First-principles data

compound, space group, case, theory, remark, result
Li2O2, P-62m, -, r2SCAN, -, electron–LO-phonon coupling constant αe 4.43; electron-polaron binding energy Eb 369 meV; hole polaron coupling constant (Froehlich alpha) 4.70; hole polaron binding energy 382 meV; effective LO phonon energy ħω_LO 75 meV
Ti4MnIn2Ga, P4/mmm, -, r2SCAN, -, magnetic moment per atom 0.0 μ_B/atom
In5N2PAs2, R3m, +1.6% (0001) biaxial strain, r2SCAN, -, wavenumber of the lowest-lying optical phonon at the Brillouin zone centre (negative if imaginary) 34.00 cm⁻¹
(HfO2)0.784(ZrO2)0.186(Y2O3)0.031 glass, -, -, r2SCAN+rVV10, a learned potential made the glass, density 8.562 g/cm^3; tensile modulus 150.740 GPa; average cation coordination 6.403; average bond length d_avg 2.121 Å; energy of formation from the elements -3.723 eV/atom
Zn4YMg8, C2/m, -, r2SCAN, -, a 11.12 Å; b-axis length 9.725 Å; unit-cell edge length c 5.431 Å
AlAgGeO4, I-4, 300 K, r2SCAN, -, frequency at 50% cumulative lattice thermal conductivity 42 cm⁻¹; frequency at 90% cumulative lattice thermal conductivity 265 cm⁻¹
Cs2TlPaS4, P2/m, -, r2SCAN+rVV10, -, nearest-neighbour bond length d(Pa–S) 2.55 Å; nearest-neighbour bond length d(Tl–S) 3.12 Å; nearest-neighbour bond length d(Cs–S) 3.36 Å
Ag4MgCa, C2/m, -, r2SCAN, -, Ag 4d orbital occupancy per atom 9.9; normalized first moment of the occupied Ag 4d projected density of states about EF -4.98 eV
CaFe2O4-type Ho2BaO4, -, -, r2SCAN, -, electron effective mass mn* (density of states) 0.70 mₑ; electron effective density of states (Nc) at room temperature 1.5e+19 cm⁻³; energy of the next conduction band above the lowest one 0.42 eV; effective mass of holes 2.9 mₑ; mdh* 3.1 mₑ; VB effective density of states at room temperature 1.4e+20 cm⁻³
AuBaSe2, P4mm, -, r2SCAN+rVV10, -, volume per atom 28 Å³/atom
Li8N2Te, I41md, "selenium-for-nitrogen substitution, 1-in-8 replacement", PBEsol, -, substitution energy -0.1 eV
RhAsSe, P213, -, r2SCAN, -, "square of the largest thickness-shear coupling factor k 0.2 %; maximum effective transverse piezoelectric coefficient e31,f 0.20 C m⁻²; energy harvesting figure of merit in the optimum orientation 0.2 GPa"
AgCa8N4, I4/m, -, r2SCAN, -, average Bader volume of Ag 58.5 Å3; average Bader volume of Ca 15.9 Å3; average Bader volume of N 22.3 Å3
FeEuKH6, F-43m, -, r2SCAN shifted to the HSE06 gap, -, direct absorption coefficient at 589 nm 0.00 per μm; ideal solar cell efficiency for a 0.5 μm thick absorber with direct absorption only 11.2 %
TaZr2BC2, Cmcm, -, r2SCAN, -, magnetic moment per atom 0.0 μ_B/atom
LiCu3, Pm-3m, +1.2% shear strain between [110] and [001], vdW-DF2, -, theoretical bandgap energy 0.0 eV